Calculations on Pb6Bi2Se2S7 [R-3m] with r²SCAN+rVV10 yield an energy above hull (E_hull) of 4 meV/atom, a cohesion energy of 3.58 eV/atom, a density of 7.46 g/cc and a ΔEf with SOC of -0.489 eV/atom.
With r²SCAN, we obtain for Sm6RuO12 [R-3, No. 148] (remark: 4f levels left out) an energy above hull (E_hull) of 31 meV/atom, a density of 7.24 g/cc and a net non-4f magnetic moment of 2 μB per formula unit.